Simulation summary

formula, symmetry, case, theory, remark, result
Sc2Ni12Ge7, P-6, -, r2SCAN, -, cell volume per atom 13 Å³/atom
ordered Hf0.5Zr0.5O2, I41/amd, "(1 1 0) facet, 3.6 Å film", LDA, -, surface electron affinity χ 2.6 eV
UFe2In, Fm-3m, -, r2SCAN, doubtful, theoretical band-gap energy 0.0 eV
orthorhombic CrCoSe3, Cmc21, -, r²SCAN with spin–orbit coupling, -, orbital moment μL of Co for spins parallel to the c axis 0.065 μ_B; Co orbital moment for magnetization along the a axis 0.073 μ_B
tetragonal Mn2HfAs2, I4/mmm, +0.5% biaxial strain in the (110) plane, PBEsol+DMFT, -, maximum dynamically screened moment of a d shell in the paramagnetic state 0.476 μ_B; largest instantaneous d-electron local moment 1.944 μ_B; mass enhancement m*/m 1.503
rhombohedral PtPdH6, R-3, "+1.6% biaxial strain in the (10-10) plane, other dimensions held", LDA, -, density of electronic states g(E) within roughly 0.2 eV on either side of the Fermi level 0.131 states/eV per atom; strain energy per atom 1.430 meV per atom; average in-plane stress (tensile positive) 1.777 GPa
Ti2V2O7, P1, randomly mixed alloy, r²SCAN+U, -, formation energy -2.9 eV/atom
tetragonal Pt2NiCr, I4/mmm, -, r²SCAN with spin–orbit coupling, -, orbital moment μL of Cr for spins parallel to the c axis 0.032 μ_B
orthorhombic AlGaN2(100) [wurtzite (11-20)] with a cubic CoAl(110) overlayer, -, -, r²SCAN+rVV10, -, shortest interatomic distance across the interface 2.07 Å; interface dipole 0.546 eV
tetragonal ordered LiGa0.5Al0.5Se2, I-42m, -, LDA, -, theoretical band-gap energy 1.7 eV
hexagonal Zr3CaN4, P63/mmc, -, r2SCAN, -, "abs. cross section per particle volume (small sphere in water, 400–700 nm) 33 μm²/μm³; abs. cross section per particle volume (small sphere in water, 700–1350 nm) 7.4 μm²/μm³"
NbFeGe, P4/nmm, -, r2SCAN, -, formation energy -0.4 eV/atom